DFT results

PdRhMg6 in I4/mmm by r2SCAN => reflectivity at 450 nm 68 %, reflectivity at 550 nm 62 %, reflectivity at 633 nm 63 %, reflectivity at 650 nm 65 %
Ru5W2SiB2 in P4/mbm by r2SCAN => reflectivity at 450 nm 52 %, reflectivity at 550 nm 53 %, reflectivity at 633 nm 56 %, reflectivity at 650 nm 55 %
Rh2NiMg8 in C2/m by r2SCAN => reflectivity at 450 nm 56 %, reflectivity at 550 nm 55 %, reflectivity at 633 nm 55 %, reflectivity at 650 nm 55 %
VMnRuZn in F-43m by r2SCAN => reflectivity at 450 nm 54 %, reflectivity at 550 nm 52 %, reflectivity at 633 nm 51 %, reflectivity at 650 nm 51 %
PtNiTa2 in P4mm by r2SCAN => reflectivity at 450 nm 58 %, reflectivity at 550 nm 53 %, reflectivity at 633 nm 56 %, reflectivity at 650 nm 56 %
ZrBe5 in P6/mmm by r2SCAN => reflectivity at 450 nm 48 %, reflectivity at 550 nm 48 %, reflectivity at 633 nm 49 %, reflectivity at 650 nm 49 %
Pt4RhNi4 in I4/mmm by r2SCAN => reflectivity at 450 nm 66 %, reflectivity at 550 nm 73 %, reflectivity at 633 nm 71 %, reflectivity at 650 nm 71 %
AuTa3C2 in P63/mmc by r2SCAN => reflectivity at 450 nm 50 %, reflectivity at 550 nm 60 %, reflectivity at 633 nm 61 %, reflectivity at 650 nm 61 %